Simulation summary

compound & symmetry & functional & remark & result \\
\hline
NaZnCl3 & C2/c & r2SCAN + spin-orbit coupling & - & valence-band spin splitting 0.00 meV; linear spin-splitting coefficient for holes 0.00 eV Å; conduction-band spin splitting Δ$_c$ 0.00 meV; spin-splitting parameter α of the conduction band 0.00 eV Å \\
Li$_2$AlVO$_4$ & P-1 & HSE06 & - & maximum absolute local magnetic moment on V (atomic-sphere integration) 1.53 μ_B \\
ZrRhSi & Pnma & r²SCAN & - & θ$_D$ from elastic constants 484.0 K \\
Cs$_2$UO$_4$ (cesium monouranate) & I4/mmm & r²SCAN & - & oxygen 2p occupation number per atom 4.7; occupied O 2p band centre relative to the VBM -2.12 eV \\
Sb$_2$TeS$_2$ & R3m & r2SCAN+rVV10 & - & energy above the hull (EAH) 44 meV per atom; cohesive energy 3.06 eV per atom; D$_{calc}$ 5.38 g cm⁻³; SOC-corrected formation energy -0.201 eV per atom \\
Cr2IrB2 & Pnnm & r²SCAN & - & elastic constant C$_{11}$ 400 GPa; elastic constant C$_{12}$ 89.5 GPa; elastic constant C$_{13}$ 162 GPa; elastic constant C$_{22}$ 504 GPa; elastic constant C$_{23}$ 174 GPa; elastic constant C$_{33}$ 307 GPa \\
CsNi$_{20}$Sn$_4$Te$_8$ & P4/mmm & r2SCAN+rVV10 & the magnetic order is undecided & net spin moment 0.06 μB per atom \\
orthorhombic NaAcPb2SeS3 & Immm & PBEsol & - & K$_0$ 52 GPa \\